* Ca6La6O3(BO3)8 (space group P-62m): HISS HISS-predicted energy gap 7.61 eV, computed HISS minimum direct gap minus fundamental gap 0.04 eV